Computed values

| Formula | Space group | Method | Result | experiment |
|---|---|---|---|---|
| RaAcAgS3 | C2/m, No. 12 | r2SCAN+rVV10 | E_hull 44 meV per atom; atomisation energy per atom 4.83 eV atom⁻¹; D_calc 6.37 g/cm^3; spin-orbit-corrected formation energy per atom -1.846 eV atom⁻¹ | - |
| Ba6Co25S27 | P-1, No. 2 | DFT-r2SCAN | E_hull 63 meV per atom; atomisation energy per atom 4.43 eV atom⁻¹; D_calc 4.98 g/cm^3 | - |
| C12H15N3S | P-1, No. 2 | r2SCAN+rVV10 | E_hull 185 meV per atom; atomisation energy per atom 4.72 eV atom⁻¹; D_calc 1.37 g/cm^3 | - |
| LiCrV(PO4)2F2 | P1, No. 1 | r2SCAN+U | E_hull 5 meV per atom; D_calc 3.34 g/cm^3 | - |
| BaCoOS | Cmcm, No. 63 | DFT-r2SCAN | E_hull 15 meV per atom; atomisation energy per atom 4.95 eV atom⁻¹; D_calc 5.29 g/cm^3 | - |
| SrMg3(CO3)4 | R32, No. 155 | DFT-r2SCAN | E_hull 13 meV per atom; atomisation energy per atom 5.83 eV atom⁻¹; D_calc 3.18 g/cm^3 | - |
| MoH2Br6 | P-1, No. 2 | r2SCAN+U+rVV10 | E_hull 66 meV per atom; D_calc 4.11 g/cm^3 | - |
| TlGaNpBr6 | P42nm, No. 102 | r2SCAN+U | E_hull 180 meV per atom; D_calc 4.62 g/cm^3 | - |
| K4LaAc3Te8 | R-3m | r2SCAN+rVV10 | E_hull 2 meV per atom; atomisation energy per atom 4.22 eV atom⁻¹; D_calc 5.16 g/cm^3; spin-orbit-corrected formation energy per atom -1.748 eV atom⁻¹ | - |
| C8H20N2O9 | C2/c, No. 15 | r2SCAN+rVV10 | E_hull 104 meV per atom; atomisation energy per atom 4.36 eV atom⁻¹; D_calc 1.41 g/cm^3 | - |
| C10H4F2I2N2 | C2/c, No. 15 | r2SCAN+rVV10 | E_hull 340 meV per atom; atomisation energy per atom 5.13 eV atom⁻¹; D_calc 2.60 g/cm^3; spin-orbit-corrected formation energy per atom -0.092 eV atom⁻¹ | - |
| Cs2AgNp3S8 | P1, No. 1 | r2SCAN+rVV10 | E_hull 100 meV per atom; atomisation energy per atom 4.65 eV atom⁻¹; D_calc 4.99 g/cm^3 | - |
| C18H16N4O | C2/c, No. 15 | r2SCAN+rVV10 | E_hull 193 meV per atom; atomisation energy per atom 5.14 eV atom⁻¹; D_calc 1.41 g/cm^3 | - |
| RbNi(CN)2Cl | I4/mmm, No. 139 | DFT-r2SCAN | E_hull 178 meV per atom; atomisation energy per atom 4.96 eV atom⁻¹; D_calc 2.82 g/cm^3 | - |
| Na4LiV3O8 | C2/m, No. 12 | r2SCAN+U | E_hull 55 meV per atom; D_calc 3.89 g/cm^3 | - |
| CuOsBr6 | C2/m, No. 12 | r2SCAN+U+rVV10 | E_hull 19 meV per atom; D_calc 5.65 g/cm^3; spin-orbit-corrected formation energy per atom -0.291 eV atom⁻¹ | - |
| Rb6CdO4 | P63mc, No. 186 | DFT-r2SCAN | E_hull 0.0 meV per atom; atomisation energy per atom 2.72 eV atom⁻¹; D_calc 4.63 g/cm^3 | - |
| K5SnAs3 | P21/c, No. 14 | r2SCAN+rVV10 | E_hull 0.0 meV per atom; atomisation energy per atom 2.51 eV atom⁻¹; D_calc 3.14 g/cm^3; spin-orbit-corrected formation energy per atom -0.589 eV atom⁻¹ | - |
| Mn4B2S6O25 | P-3, No. 147 | r2SCAN+U | E_hull 0.0 meV per atom; D_calc 3.10 g/cm^3 | - |
| KMnPO3F3 | P21/c | r2SCAN+U | E_hull 0.0 meV per atom; D_calc 3.20 g/cm^3 | - |
| Ag2HgSnS4 | Pmn21, No. 31 | r2SCAN+rVV10 | E_hull 17 meV per atom; atomisation energy per atom 3.15 eV atom⁻¹; D_calc 5.67 g/cm^3; spin-orbit-corrected formation energy per atom -0.293 eV atom⁻¹ | Ag2HgSnS4 (orthorhombic): density = 5.774 g/cm³ (calculated from lattice parameters, X-ray) |
| La2H2TeS | P-3m1 | DFT-r2SCAN | E_hull 15 meV per atom; atomisation energy per atom 4.61 eV atom⁻¹; D_calc 5.93 g/cm^3; spin-orbit-corrected formation energy per atom -1.653 eV atom⁻¹ | - |
| TlBiCuCl6 | C2 | r2SCAN+rVV10 | E_hull 54 meV per atom; atomisation energy per atom 2.93 eV atom⁻¹; D_calc 4.35 g/cm^3; spin-orbit-corrected formation energy per atom -0.986 eV atom⁻¹ | - |
| strontium nitride bromide | R-3m, No. 166 | DFT-r2SCAN | E_hull 0.0 meV per atom; atomisation energy per atom 3.95 eV atom⁻¹; D_calc 4.55 g/cm^3 | - |